Simulation summary

- Co2B (I4/mcm): r2SCAN volume of the conventional unit cell (12 atoms) 103.1 Å³
- hexagonal Zr5B4 (P-6m2): r2SCAN conventional cell volume 1051 Å³, number of atoms in the cell 72, volume per atom 14.60 Å³
- tetragonal Tl2BrCl (P4/mmm): PW91 unit cell volume 142.5 Å³, number of atoms in the cell 4
- orthorhombic LuU2O6 (Immm): r2SCAN unit cell volume 229.0 Å³, number of formula units Z 2
- rhombohedral ScInN2 (R3m): PET-OMat-S+D3(BJ) (machine-learned potential) unit cell volume (hexagonal axes) 180.2 Å³, number of formula units Z 3
- tetragonal LaRhAs (P4/nmm): r2SCAN+rVV10 unit cell volume 128.5 Å³, number of formula units Z 2, volume per atom 21.41 Å³
- orthorhombic ScCo2CSi (Fmm2): r2SCAN cell volume V 220.8 Å³, number of formula units Z 4
- rhombohedral WSn2S6 (R-3): rVV10 cell volume (hexagonal axes, Z = 3) 614.2 Å³
- SrPbLa4O8 (Amm2): r2SCAN unit cell volume (28 atoms) 494.9 Å³, volume per atom 17.68 Å³
- cubic Y6Al2N (Fm-3m): PBEsol unit-cell volume (Z = 4) 855.0 Å³
- triclinic Mg2Cd15Al2Si6O32 (P-1): r2SCAN unit cell volume (Z = 1) 734.2 Å³
- orthorhombic Mg10TlAs (Amm2): PBEsol unit cell volume (24 atoms) 527.7 Å³
- tetragonal Ga2PSb (P-4m2): r2SCAN+rVV10 unit cell volume 96.21 Å³, number of formula units Z 1
- In4C2SSe (I-4): r2SCAN unit cell volume 342.8 Å³, number of formula units Z 2
- rhombohedral RaAgF6 (R-3m): r2SCAN volume of the unit cell (hexagonal axes, Z = 3) 374.6 Å³
- hexagonal Fe4AuGeC2 (P-6m2): SevenNet-0 (machine-learned potential) unit cell volume 90.52 Å³, number of formula units Z 1, volume per atom 11.32 Å³